Q: What does r2SCAN give for Mg3Cu5 in P4/mmm?
A: The hull distance is 88 meV atom⁻¹, the cohesive energy is 3.11 eV/atom, the density of states at the Fermi energy is 0.29 per eV per atom, the γ_band is 5.52 mJ/(mol K²) and the crystal density is 5.72 g/cm^3.

Task: estimate the r2SCAN result for Hf8RhCu3 in No. 123.
Answer: hull distance 3 meV atom⁻¹, cohesive energy 5.94 eV/atom, density of states at the Fermi energy 0.46 per eV per atom, γ_band 12.8 mJ/(mol K²), crystal density 12.81 g/cm^3 and ΔHf (incl. SOC) -0.276 eV/atom

Task: estimate the r2SCAN result for CaLaGa in P63/mmc.
Answer: hull distance 0.0 meV atom⁻¹, cohesive energy 3.47 eV/atom, density of states at the Fermi energy 0.11 per eV per atom, γ_band 0.78 mJ/(mol K²) and crystal density 4.78 g/cm^3

Q: What does r2SCAN give for LiAg3Ru2O6 in No. 12?
A: The hull distance is 0.0 meV atom⁻¹, the cohesive energy is 4.28 eV/atom, the density of states at the Fermi energy is 0.11 per eV per atom, the γ_band is 3.2 mJ/(mol K²) and the crystal density is 7.10 g/cm^3.

Task: estimate the r2SCAN result for Zr5Cd3 in No. 123.
Answer: hull distance 0.0 meV atom⁻¹, cohesive energy 4.09 eV/atom, density of states at the Fermi energy 0.80 per eV per atom, γ_band 15.12 mJ/(mol K²) and crystal density 7.45 g/cm^3

Q: What does r2SCAN give for NiPdZnGa in No. 99?
A: The hull distance is 56 meV atom⁻¹, the cohesive energy is 3.71 eV/atom, the density of states at the Fermi energy is 0.41 per eV per atom, the γ_band is 3.92 mJ/(mol K²) and the crystal density is 9.61 g/cm^3.

Task: estimate the r2SCAN result for MgNiIrSn in No. 216.
Answer: hull distance 63 meV atom⁻¹, cohesive energy 4.47 eV/atom, density of states at the Fermi energy 0.58 per eV per atom, γ_band 5.48 mJ/(mol K²), crystal density 10.76 g/cm^3 and ΔHf (incl. SOC) -0.266 eV/atom

Q: What does r2SCAN give for Hf3MnCo8 in R3m?
A: The hull distance is 12 meV atom⁻¹, the cohesive energy is 5.28 eV/atom, the density of states at the Fermi energy is 0.87 per eV per atom, the γ_band is 24.5 mJ/(mol K²), the crystal density is 11.1 g/cm^3 and the ΔHf (incl. SOC) is -0.271 eV/atom.

Task: estimate the r2SCAN result for TiMoB3 in No. 63.
Answer: hull distance 16 meV atom⁻¹, cohesive energy 6.64 eV/atom, density of states at the Fermi energy 0.30 per eV per atom, γ_band 3.50 mJ/(mol K²) and crystal density 6.36 g/cm^3

Q: What does r2SCAN give for PdPtCu14 in No. 38?
A: The hull distance is 33 meV atom⁻¹, the cohesive energy is 4.06 eV/atom, the density of states at the Fermi energy is 0.31 per eV per atom, the γ_band is 11.7 mJ/(mol K²), the crystal density is 10.28 g/cm^3 and the ΔHf (incl. SOC) is -0.034 eV/atom.

Q: What does r2SCAN give for CaCoGa2 in No. 63?
A: The hull distance is 125 meV atom⁻¹, the cohesive energy is 3.45 eV/atom, the density of states at the Fermi energy is 0.67 per eV per atom, the γ_band is 6.28 mJ/(mol K²) and the crystal density is 5.47 g/cm^3.

Task: estimate the r2SCAN+U result for Cs4In3PuBr12 in No. 229.
Answer: hull distance 48 meV atom⁻¹, density of states at the Fermi energy 0.08 per eV per atom, γ_band 3.8 mJ/(mol K²) and crystal density 4.40 g/cm^3

Task: estimate the r2SCAN result for Sc2Pt3In in No. 164.
Answer: hull distance 8 meV atom⁻¹, cohesive energy 5.70 eV/atom, density of states at the Fermi energy 0.46 per eV per atom, γ_band 6.48 mJ/(mol K²), crystal density 12.41 g/cm^3 and ΔHf (incl. SOC) -1.083 eV/atom

Task: estimate the r2SCAN result for MoNi4Pd3 in I4/mmm.
Answer: hull distance 97 meV atom⁻¹, cohesive energy 4.53 eV/atom, density of states at the Fermi energy 0.75 per eV per atom, γ_band 14.24 mJ/(mol K²) and crystal density 10.6 g/cm^3

Task: estimate the r2SCAN result for Mg5MnRh6 in No. 65.
Answer: hull distance 0.0 meV atom⁻¹, cohesive energy 4.18 eV/atom, density of states at the Fermi energy 0.46 per eV per atom, γ_band 13.1 mJ/(mol K²) and crystal density 7.56 g/cm^3

Task: estimate the r2SCAN result for MgCoGa5 in P4/mmm.
Answer: hull distance 68 meV atom⁻¹, cohesive energy 3.05 eV/atom, density of states at the Fermi energy 0.39 per eV per atom, γ_band 6.51 mJ/(mol K²) and crystal density 6.41 g/cm^3

Task: estimate the r2SCAN result for C14 YMg2 in No. 194.
Answer: hull distance 0.0 meV atom⁻¹, cohesive energy 2.62 eV/atom, density of states at the Fermi energy 0.90 per eV per atom, γ_band 6.39 mJ/(mol K²) and crystal density 2.92 g/cm^3

Task: estimate the r2SCAN result for La5YIn3 in P63/mcm.
Answer: hull distance 18 meV atom⁻¹, cohesive energy 3.92 eV/atom, density of states at the Fermi energy 1.02 per eV per atom, γ_band 21.69 mJ/(mol K²) and crystal density 6.45 g/cm^3

Task: estimate the r2SCAN result for B2 LuRh.
Answer: hull distance 0.0 meV atom⁻¹, cohesive energy 5.90 eV/atom, density of states at the Fermi energy 0.32 per eV per atom, γ_band 1.52 mJ/(mol K²) and crystal density 12.46 g/cm^3

Task: estimate the r2SCAN result for CaMnRhSi2 in No. 119.
Answer: hull distance 28 meV atom⁻¹, cohesive energy 4.76 eV/atom, density of states at the Fermi energy 0.36 per eV per atom, γ_band 4.20 mJ/(mol K²) and crystal density 5.08 g/cm^3

Q: What does r2SCAN give for Ta3NbMn2 in No. 123?
A: The hull distance is 52 meV atom⁻¹, the cohesive energy is 6.16 eV/atom, the density of states at the Fermi energy is 0.46 per eV per atom, the γ_band is 6.54 mJ/(mol K²), the crystal density is 13.34 g/cm^3 and the ΔHf (incl. SOC) is -0.047 eV/atom.

Task: estimate the r2SCAN result for Tc5Si3 in No. 140.
Answer: hull distance 24 meV atom⁻¹, cohesive energy 6.09 eV/atom, density of states at the Fermi energy 0.82 per eV per atom, γ_band 15.44 mJ/(mol K²) and crystal density 8.97 g/cm^3
Experiment gives Tc5Si3 (phase not stated) a density of 8.968 g/cm³ (X-ray).

Task: estimate the r2SCAN result for Hf6MoIr5 in No. 65.
Answer: hull distance 35 meV atom⁻¹, cohesive energy 7.52 eV/atom, density of states at the Fermi energy 0.51 per eV per atom, γ_band 14.3 mJ/(mol K²), crystal density 16.91 g/cm^3 and ΔHf (incl. SOC) -0.903 eV/atom

Task: estimate the r2SCAN result for Ba4InO in No. 88.
Answer: hull distance 82 meV atom⁻¹, cohesive energy 3.32 eV/atom, density of states at the Fermi energy 0.65 per eV per atom, γ_band 9.24 mJ/(mol K²) and crystal density 4.23 g/cm^3

Task: estimate the r2SCAN result for Mg2Ni5CuB2 in No. 127.
Answer: hull distance 32 meV atom⁻¹, cohesive energy 4.58 eV/atom, density of states at the Fermi energy 0.31 per eV per atom, γ_band 7.2 mJ/(mol K²) and crystal density 6.66 g/cm^3

Q: What does r2SCAN give for SrCu2Al3 in No. 191?
A: The hull distance is 20 meV atom⁻¹, the cohesive energy is 3.71 eV/atom, the density of states at the Fermi energy is 0.26 per eV per atom, the γ_band is 3.66 mJ/(mol K²) and the crystal density is 4.57 g/cm^3.

Task: estimate the r2SCAN result for Ti8CN2 in C2/m.
Answer: hull distance 100 meV atom⁻¹, cohesive energy 5.88 eV/atom, density of states at the Fermi energy 0.70 per eV per atom, γ_band 18.1 mJ/(mol K²) and crystal density 4.69 g/cm^3

Task: estimate the r2SCAN result for HfTiCu4Al2 in No. 123.
Answer: hull distance 14 meV atom⁻¹, cohesive energy 4.57 eV/atom, density of states at the Fermi energy 0.34 per eV per atom, γ_band 6.48 mJ/(mol K²), crystal density 7.92 g/cm^3 and ΔHf (incl. SOC) -0.343 eV/atom

Q: What does r2SCAN give for MgMnPt4Ga2 in No. 12?
A: The hull distance is 58 meV atom⁻¹, the cohesive energy is 4.89 eV/atom, the density of states at the Fermi energy is 0.29 per eV per atom, the γ_band is 5.44 mJ/(mol K²), the crystal density is 13.91 g/cm^3 and the ΔHf (incl. SOC) is -0.684 eV/atom.

Task: estimate the r2SCAN result for Ti3Mn4Ge4 in Immm.
Answer: hull distance 128 meV atom⁻¹, cohesive energy 4.24 eV/atom, density of states at the Fermi energy 0.54 per eV per atom, γ_band 14.1 mJ/(mol K²) and crystal density 6.51 g/cm^3

Task: estimate the r2SCAN result for HfNb5Mo4 in No. 123.
Answer: hull distance 38 meV atom⁻¹, cohesive energy 6.18 eV/atom, density of states at the Fermi energy 0.94 per eV per atom, γ_band 22.3 mJ/(mol K²), crystal density 9.84 g/cm^3 and ΔHf (incl. SOC) -0.080 eV/atom

Q: What does r2SCAN give for Ti2RuPd in No. 123?
A: The hull distance is 62 meV atom⁻¹, the cohesive energy is 5.58 eV/atom, the density of states at the Fermi energy is 0.98 per eV per atom, the γ_band is 9.28 mJ/(mol K²) and the crystal density is 8.38 g/cm^3.